rhombohedral yttrium oxyfluoride, iron diffusing interstitially, singly positive, unpaired electrons: 3
functional: RPA+ on r²SCAN's orbitals
remark: this method missed its lab check
migration barrier in the (0 0 1) plane: 2.58 eV

C2/m TaAs2(20-1) on I4/mmm Sr2ZnN2(110)
functional: r²SCAN+rVV10 with HSE06 band edges
remark: this method failed a lab check: a barrier's change between two metals on one substrate
electron barrier height: -0.03 eV
hole barrier height: 1.65 eV

Mo-Ag-Zn compound MoAgZn2 [P4/mmm]
functional: r2SCAN meta-GGA
colour parameter L*: 79
CIE 1976 a* coordinate: -1
b* value: 0.00
C* (CIELAB color): 1

NaCdSb [Pnma], holes
functional: r²SCAN+SOC
remark: The undoped crystal's own electrons and holes change the coefficient by 10 μV/K or more up to 10¹⁸ per cm³ at 300 K, up to 10¹⁹ at 600 K and up to 10²⁰ at 900 K, and the second set's often at heavier doping and lower temperature too. Those values, of which some even have their sign reversed, hang on the gap, and on giving electrons and holes the same relaxation time. r2SCAN usually makes a gap too narrow. HSE06 gives these bands a gap of 0.43 eV
S (300 K, doping 1e+18 cm⁻³): 385 μV/K
S (300 K, doping 1e+19 cm⁻³): 224 μV/K
S (300 K, doping 1e+20 cm⁻³): 99 μV/K
S (300 K, doping 1e+21 cm⁻³): 25 μV/K

LiClO4 [Pnma]
functional: r2SCAN meta-GGA
average electron effective mass: 0.89 m_0

Y4Ge3Si [Pmm2]
functional: r2SCAN meta-GGA
mean atomic volume: 22.5 A^3/atom

Ga2Au2Sn [P3m1]
functional: PET-MAD-S 1.6 (machine-learned potential)
remark: without LO-TO splitting
maximum zone-center phonon frequency (no LO-TO splitting): 169 cm⁻¹

(0001)-oriented O1-nickel dioxide surface, outermost layer O, subsurface Ni
functional: r²SCAN+U+rVV10
work of cleavage: 25.0 meV/Å²
mean of the two principal surface stresses (tension positive): 0.2 N/m